Computed values

DFT-HSE06 run on CsBO₂ in #140 finished: calculated band gap = 6.21 eV
DFT-r2SCAN run on Ti₂P (titanium phosphide) in #139 finished: interband ε2 (3 eV) = 13, interband ε2 (5 eV) = 11
DFT-r2SCAN run on Cu₆AuGe₂ (copper gold germanide) in #71 finished: states at the Fermi level = 0.25 per eV per atom
DFT-r2SCAN run on intermetallic HfRhAl₂ in #63 finished: interband ε2 (3 eV) = 11, interband ε2 (5 eV) = 8.9
DFT-r2SCAN run on Y₂GeS in #141 finished: resistivity times mean free path along worst axis = 71.9 ×10⁻¹⁶ Ω m²
DFT-r2SCAN run on La₂PtPdP₂ (lanthanum platinum palladium phosphide) in #187, neutral interstitial argon, 24-site supercell finished: largest shift of a host atom = 1.047 Å
r2SCAN+rVV10 run on fcc Pt(110)/rhombohedral TlErS₂(0001) interface finished: shortest distance across = 2.73 Å, interface dipole = 1.44 eV
r2SCAN+rVV10 run on BaAg2GeSe2S2 in Fmm2 finished: electron mass (along b) = 0.17 m_e, electron mass (along a) = 0.18 m_e, electron mass (along c) = 0.29 m_e
HSE06 with spin–orbit coupling run on TlCu₂TaS₄ (thallium copper tantalum sulfide) in #40, conduction-band electrons finished: Seebeck coefficient at 900 K (doping 1e+18 per cm³) = -730 μV/K, Seebeck coefficient at 900 K (doping 1e+19 per cm³) = -532 μV/K, Seebeck coefficient at 900 K (doping 1e+20 per cm³) = -335 μV/K, Seebeck coefficient at 900 K (doping 1e+21 per cm³) = -148 μV/K
DFT-r2SCAN run on intermetallic Ti₈MnGa₂ in #71 finished: quadrupole coupling size (Ga) = 9.87 MHz, highest NQR line (Ga) = 5.46 MHz
r2SCAN+rVV10 run on C2/c Cu6Sn5(001) on F-43m InSb(110) finished: shortest distance across = 2.53 Å, interface dipole = 0.04 eV
r2SCAN+rVV10 run on Cs₂ZnSe₂ (cesium zinc selenide) in #72 finished: energy above hull = 0.0 meV/atom, cohesive energy = 2.99 eV/atom, density = 4.65 g/cm³